Computed values

| Formula | Space group | Case | Functional | Result |
|---|---|---|---|---|
| Ti₅V₈ | R3̄m | - | r2SCAN | energy above hull 134 meV/atom; cohesive energy 4.56 eV/atom; states at Fermi level 1.32 per eV per atom; unenhanced Sommerfeld coefficient 40.4 mJ/(mol K²); density 5.45 g/cm³ |
| Mg₃BN₃ | P4/mmm | pressure: 10 GPa | PBEsol | lowest optical phonon at the zone centre (negative if imaginary) 141.7 cm⁻¹; mean linear thermal expansion coefficient at 300 K 7.996 10⁻⁶/K; thermal expansion coefficient across the c axis at 300 K 8.750 10⁻⁶/K; thermal expansion coefficient along the c axis at 300 K 6.489 10⁻⁶/K; mean Grüneisen parameter at 300 K 1.322; heat capacity at constant pressure at 300 K 120.12 J/(mol K) |